Calculated properties

Formula	Symmetry	Functional	Average Bader charge of Sr [e]	Average Bader charge of Mg [e]	Average Bader charge of Ag [e]	Average Bader charge of Zn [e]
SrMgAgZn2	Imm2	DFT-r2SCAN	1.36	1.38	-1.27	-0.74